r2SCAN with HSE06 band edges predicts that a Nb_Zr center in triclinic ZrHf₇O₁₆ (space group P1, #1) has an E_ZPL (hole capture, initial charge 0) of 3.72 eV, a Franck–Condon relaxation energy on hole trapping by the 0 charge state of 0.92 eV, an average vibrational quantum for hole capture by a center of charge 0 of 73 meV, a lower limit on the Huang–Rhys factor for hole capture by a center of charge 0 of 12.5 and an emission peak energy for radiative hole capture in charge state 0 of 2.80 eV.

PBEsol gives tetragonal GaAg₂LaS₄ (space group I4̄, #82) an E_f of -0.85 eV per atom.

r2SCAN gives monoclinic CuNa₄TeO₆ (space group C2/c, #15) an E_f of -1.56 eV per atom.

r2SCAN+U predicts that cubic CrTlRb₂F₆ (space group Fm3̄m, #225) has a magnitude of the Cr spin magnetic moment with spin-orbit coupling of 2.41 μB.